Calculated properties

HSE06 hybrid DFT run on zircon (ZrSiO4), nearest-neighbor P_Si–V_Si pair (remark: P_Si–v_Si(+1) can rearrange into a lower defect; the host may rearrange around P_Si–v_Si(+1); P_Si–v_Si can rearrange into a lower defect; v_Si(0) can rearrange into a lower defect; the host may rearrange around v_Si(0); v_Si can rearrange into a lower defect) finished: binding energy E_b (P_Si^• + V_Si^× → (P_Si–V_Si)^•, positive if bound) = -0.28 eV
HSE06 hybrid DFT run on α-quartz GeO2 [P3121], N on O's site next to Y on Ge's site (remark: N_O–Y_Ge(+3) can rearrange into a lower defect; N_O–Y_Ge(+3) may not be converged; N_O–Y_Ge can rearrange into a lower defect; a lower state of N_O–Y_Ge(+3) may be missing; the host may rearrange around N_O(+2); Y_Ge can rearrange into a lower defect; the host may rearrange around Y_Ge(+1)) finished: binding energy E_b (N_O^•• + Y_Ge^• → (N_O–Y_Ge)^•••, positive if bound) = 2.48 eV
r2SCAN meta-GGA run on cubic Y2O3 [Ia-3], Ge on Y's site next to interstitial O (remark: the host may rearrange around Ge_Y–O_i(+3)) finished: binding energy E_b (Ge_Y^• + O_i^•• → (Ge_Y–O_i)^•••, positive if bound) = 0.48 eV
PBE0 run on HfZrO4 [Pc], Al on Zr's site next to F on O's site, an ordered alloy finished: binding energy E_b (Al_Zr^× + F_O^• → (Al_Zr–F_O)^•, positive if bound) = 0.19 eV, binding energy E_b (Al_Zr′ + F_O^• → (Al_Zr–F_O)^×, positive if bound) = 0.56 eV, binding energy E_b (Al_Zr′ + F_O^× → (Al_Zr–F_O)′, positive if bound) = 0.42 eV
HSE06 hybrid DFT run on 4H-SiC [P63mc], S on C's site next to Ti on Si's site finished: binding energy E_b (S_C^•• + Ti_Si^× → (S_C–Ti_Si)^••, positive if bound) = 0.83 eV, binding energy E_b (S_C^• + Ti_Si^× → (S_C–Ti_Si)^•, positive if bound) = 1.53 eV, binding energy E_b (S_C^× + Ti_Si^× → (S_C–Ti_Si)^×, positive if bound) = 1.62 eV
HSE06 hybrid DFT run on beta-silicon nitride [No. 176], nearest-neighbor C_Si–O_i pair (remark: some electrons of C_Si–O_i(-6) may be the host's own; C_Si–O_i(-6) may not be converged; C_Si–O_i can rearrange into a lower defect; C_Si(-4) can rearrange into a lower defect; some electrons of C_Si(-4) may be the host's own; C_Si(-4) may not be converged; the host may rearrange around O_i(-2)) finished: binding energy E_b (C_Si′′′′ + O_i′′ → (C_Si–O_i)′′′′′′, positive if bound) = -1.64 eV
HSE06 hybrid DFT run on cubic scandium oxide [No. 206], nearest-neighbor Zr_Sc–H_i pair finished: binding energy E_b (Fermi level at the host's own trapped hole's level, positive if bound) = -0.21 eV, binding energy E_b (Fermi level in the middle of the gap, positive if bound) = -0.21 eV, binding energy E_b (Fermi level at the conduction band minimum, positive if bound) = -0.06 eV, binding energy E_b (neutral pair from neutral constituents, positive if bound) = 3.52 eV
HSE06 hybrid DFT run on hafnium oxide [No. 29], nearest-neighbor Ti_Hf–V_Hf pair (remark: Ti_Hf–v_Hf can rearrange into a lower defect; v_Hf can rearrange into a lower defect) finished: binding energy E_b (Ti_Hf^× + V_Hf′′ → (Ti_Hf–V_Hf)′′, positive if bound) = 0.51 eV
r2SCAN meta-GGA run on carbon [No. 227], nearest-neighbor P_C–S_C pair finished: binding energy E_b (P_C^• + S_C^• → (P_C–S_C)^••, positive if bound) = -1.85 eV, binding energy E_b (P_C^• + S_C^× → (P_C–S_C)^•, positive if bound) = -0.33 eV, binding energy E_b (P_C^× + S_C′ → (P_C–S_C)′, positive if bound) = 1.58 eV
HSE06 hybrid DFT run on periclase (magnesium oxide), nearest-neighbor Al_Mg–Sc_Mg pair finished: binding energy E_b (Fermi level at the valence band maximum, positive if bound) = -0.45 eV, binding energy E_b (Fermi level in the middle of the gap, positive if bound) = -0.45 eV, binding energy E_b (Fermi level at the conduction band minimum, positive if bound) = 0.05 eV, binding energy E_b (neutral pair from neutral constituents, positive if bound) = 0.05 eV
HSE06 hybrid DFT run on zinc-blende SiGe, nearest-neighbor P_Si–V_Si pair, ordered mixed crystal (remark: P_Si–v_Si(-1) can rearrange into a lower defect; P_Si–v_Si can rearrange into a lower defect; P_Si(+1) can rearrange into a lower defect) finished: binding energy E_b (P_Si^• + V_Si′′ → (P_Si–V_Si)′, positive if bound) = 0.78 eV
PBE0 run on fluorite calcium fluoride, nearest-neighbor Na_Ca–H_i pair finished: binding energy E_b (Na_Ca^× + H_i^• → (Na_Ca–H_i)^•, positive if bound) = 0.63 eV, binding energy E_b (Na_Ca′ + H_i^• → (Na_Ca–H_i)^×, positive if bound) = 1.08 eV, binding energy E_b (Na_Ca′ + H_i′ → (Na_Ca–H_i)′′, positive if bound) = -0.34 eV
HSE06 hybrid DFT run on monoclinic ZrO2 [P21/c], La on Zr's site next to Nb on Zr's site finished: binding energy E_b (Fermi level in the middle of the gap, positive if bound) = 0.32 eV, binding energy E_b (Fermi level at the conduction band minimum, positive if bound) = -0.07 eV, binding energy E_b (neutral pair from neutral constituents, positive if bound) = 3.38 eV
HSE06 hybrid DFT run on wurtzite gallium nitride, nearest-neighbor O_N–Zn_Ga pair finished: binding energy E_b (O_N^• + Zn_Ga′ → (O_N–Zn_Ga)^×, positive if bound) = 0.87 eV
HSE06 hybrid DFT run on α-alumina [No. 167], nearest-neighbor N_O–Cu_i pair (remark: the host may rearrange around N_O–Cu_i(-2); the host may rearrange around Cu_i(-1)) finished: binding energy E_b (N_O′ + Cu_i′ → (N_O–Cu_i)′′, positive if bound) = 0.28 eV
HSE06 hybrid DFT run on cubic gallium arsenide, nearest-neighbor As_Ga–V_Ga pair (remark: As_Ga–v_Ga(+1) can rearrange into a lower defect; As_Ga–v_Ga can rearrange into a lower defect; v_Ga can rearrange into a lower defect) finished: binding energy E_b (Fermi level at the valence band maximum, positive if bound) = 0.70 eV
HSE06 hybrid DFT run on β-gallium oxide [No. 12], nearest-neighbor In_Ga–Sn_Ga pair finished: binding energy E_b (Fermi level at the host's own trapped hole's level, positive if bound) = -0.01 eV, binding energy E_b (Fermi level in the middle of the gap, positive if bound) = -0.01 eV, binding energy E_b (Fermi level at the conduction band minimum, positive if bound) = -0.01 eV, binding energy E_b (neutral pair from neutral constituents, positive if bound) = -0.01 eV
HSE06 hybrid DFT run on wurtzite zinc oxide [No. 186], nearest-neighbor V_Zn–H_i pair finished: binding energy E_b (V_Zn^× + H_i^• → (V_Zn–H_i)^•, positive if bound) = 1.76 eV, binding energy E_b (V_Zn′ + H_i^• → (V_Zn–H_i)^×, positive if bound) = 2.27 eV, binding energy E_b (V_Zn′′ + H_i^• → (V_Zn–H_i)′, positive if bound) = 2.71 eV
r2SCAN meta-GGA run on cubic cadmium telluride, nearest-neighbor Ag_Cd–V_Te pair finished: binding energy E_b (Ag_Cd′ + V_Te^•• → (Ag_Cd–V_Te)^•, positive if bound) = 0.79 eV, binding energy E_b (Ag_Cd′ + V_Te^× → (Ag_Cd–V_Te)′, positive if bound) = 0.39 eV
r2SCAN meta-GGA run on α-quartz silica, nearest-neighbor N_O–Na_i pair (remark: the host may rearrange around N_O–Na_i(-2); some electrons of N_O–Na_i(-2) may be the host's own; the host may rearrange around Na_i(-1)) finished: binding energy E_b (N_O′ + Na_i′ → (N_O–Na_i)′′, positive if bound) = -0.12 eV
r2SCAN meta-GGA run on 2H-MoS2 [P63/mmc], C on S's site next to Se on S's site (remark: C_S–Se_S(-2) has its parts in two layers) finished: binding energy E_b (C_S′′ + Se_S^× → (C_S–Se_S)′′, positive if bound) = 0.03 eV
HSE06 hybrid DFT run on bixbyite In2O3 [Ia-3], Mg on In's site next to Ti on In's site (remark: the host may rearrange around Mg_In–Ti_In(+2); the host may rearrange around Mg_In(+1)) finished: binding energy E_b (Fermi level at the host's own trapped hole's level, positive if bound) = -0.04 eV